First-principles data

Task: estimate the PBEsol result for a neutral Cd vacancy (site 3 of 4) in Cd4S3Se in P3m1 (32-atom cell, from the pure elements).
Answer: formation enthalpy 3.71 eV

Q: What does r2SCAN give for FePd2Au in P4/mmm?
A: The G is 66.4 GPa, the tensile modulus is 177 GPa, the Poisson ratio is 0.33, the crystal density is 12.8 g cm⁻³, the modulus of hydrostatic compression is 176 GPa and the universal elastic anisotropy (A_U) is 0.74.